First-principles data

| Formula | Symmetry | Case | Method | Result |
|---|---|---|---|---|
| monoclinic Ba2N2Br | C2/c | - | PBEsol+D3(BJ) | DOS near E_F (about ±0.2 eV) 0.479 states/eV per atom |
| trigonal Mo3Te2S4 | P3m1 | - | HSE06 + SOC | intrinsic conductivity normalised by the relaxation time τ at room temperature 31 ×10¹⁸ per Ω m s; intrinsic conductivity normalised by the relaxation time τ at 600 K 31 ×10¹⁸ per Ω m s; intrinsic conductivity normalised by the relaxation time τ at 900 K 33 ×10¹⁸ per Ω m s |
| monoclinic SmFeGe2O7 | P21/c | - | r2SCAN+U | ΔE_f -2.35 eV/atom |
| monoclinic YSc2HfN4 | P2/m | - | DFT-r2SCAN | N(E_F) with SOC 0.15 per eV per atom; spin-orbit-corrected cohesive energy E_coh 6.72 eV/atom |
| cubic Rb2NaRhF6 | Fm-3m | electrons | r2SCAN + SOC | Seebeck coefficient (1e+18 cm⁻³ doping, 300 K) -688 uV/K; Seebeck coefficient (1e+19 cm⁻³ doping, 300 K) -490 uV/K; Seebeck coefficient (1e+20 cm⁻³ doping, 300 K) -295 uV/K; Seebeck coefficient (1e+21 cm⁻³ doping, 300 K) -120 uV/K |
| orthorhombic Ga2BP3 | Cmc21 | +0.75% uniaxial strain along [010] | rev-vdW-DF2 | calculated energy band gap 1.07 eV |
| monoclinic ordered Mg0.5Zn0.5Te | Cm | - | r2SCAN+rVV10 and r2SCAN | largest thickness-shear coupling k² 0.5 %; largest thin-film piezoelectric coefficient e_31,f 0.13 C/m²; maximum piezoelectric energy-harvesting figure of merit (FOM) 0.2 GPa |
| trigonal BaCa2Bi2 | P-3m1 | - | r2SCAN+rVV10 | root mean square atomic displacement (Ba, ∥ c, 298 K) 0.115 Å; rms vibrational amplitude of barium in a direction perpendicular to c at 298 K 0.122 Å; root mean square atomic displacement (Ca, ∥ c, 298 K) 0.123 Å; rms vibrational amplitude of calcium in a direction perpendicular to c at 298 K 0.119 Å; root mean square atomic displacement (Bi, ∥ c, 298 K) 0.118 Å; rms vibrational amplitude of bismuth in a direction perpendicular to c at 298 K 0.112 Å |
| monoclinic Ni3TeSe | P21/m | - | DFT-r2SCAN | Ni 3d contribution to N(E_F) in states per eV per Ni atom 0.66; Te 5s contribution to N(E_F) in states per eV per Te atom 0.022; Te 5p contribution to N(E_F) in states per eV per Te atom 0.45; Se 4p contribution to N(E_F) in states per eV per Se atom 0.35 |
| monoclinic C8H4ClN2OTl | P21/c | - | r2SCAN+rVV10 | mean Bader atomic volume of thallium 30.5 Å^3; mean Bader atomic volume of carbon 9.9 Å^3; mean Bader atomic volume of oxygen 12.7 Å^3; mean Bader atomic volume of nitrogen 16.6 Å^3; mean Bader atomic volume of hydrogen 6.1 Å^3; mean Bader atomic volume of chlorine 28.8 Å^3 |
| tetragonal UCo2Si2 | P4/nmm | - | DFT-PBEsol | average volume per atom 13.8 Å³/atom |
| monoclinic CeAg3F7 | Cm | - | DFT-r2SCAN | distance to the convex hull 35 meV/atom; energy of cohesion 4.13 eV/atom; crystal density 5.56 g/cm³ |